Simulation summary

- Cu4Be3B3S10 (space group C2): GGA-PBE bulk modulus 99 GPa